r2SCAN gives TbRu2Si2 [I4/mmm] (remark: 4f moments left out) a net moment of 0.00 μB/formula unit.
HSE06 gives Li2TiS3 [R-3] a net moment of 0.00 μB/formula unit.
r2SCAN predicts that ScMg2Al [Fm-3m, #225] has a net moment of 0.00 μB/formula unit.
r2SCAN predicts that LiBeN [P4/nmm, #129] has a net moment of 0.00 μB/formula unit.
r2SCAN gives Yb3Ir4Ge13 [Pm-3n, #223] a net moment of 0.39 μB/formula unit.
r2SCAN predicts that YNiSb [F-43m] has a net moment of 0.00 μB/formula unit.
LDA gives rutile vanadium dioxide a net moment of 0.97 μB/formula unit.
rev-vdW-DF2 predicts that ReOsC [P63mc, #186] has a net moment of 0.00 μB/formula unit.
r2SCAN+rVV10 predicts that Hf6AlP2 [I222] has a net moment of 0.00 μB/formula unit.
r2SCAN predicts that CrCo5 [C2/m, #12] has a net moment of 8.45 μB/formula unit.
r2SCAN+rVV10 predicts that SiF [P-3m1] has a net moment of 0.00 μB/formula unit.
PBE gives LaNi4Si [Cmmm, #65] a net moment of 0.00 μB/formula unit.
HSE06+D3 predicts that GeBr3 [C2/m, #12] has a net moment of 0.00 μB/formula unit.
PBEsol predicts that full-Heusler Ni2MnSn has a net moment of 3.91 μB/formula unit.
r2SCAN gives CuPtS2 [C2/m, #12] a net moment of 0.00 μB/formula unit.
PBE predicts that cerium monotelluride [Fm-3m, #225] has a net moment of 0.99 μB/formula unit.